{"formula": "NaCl-type AgF", "xc": "revPBE", "remark": "the same as without the splitting, since it is a metal in revPBE", "highest zone-center phonon frequency with LO-TO splitting [1/cm]": 133, "measured": "zone-centre LO phonon = 9.6 THz (NaCl structure)"}